compound, symmetry, method, result
orthorhombic AlCoNi, Cmcm, r2SCAN, lowest Γ-point phonon frequency excluding acoustic modes (imaginary reported as negative) 101.6 cm-1
hexagonal B₆Ta₂V, P6/mmm, r2SCAN, "optical dielectric constant (real part, 633 nm) -8.6; ε_2 at 633 nm 18"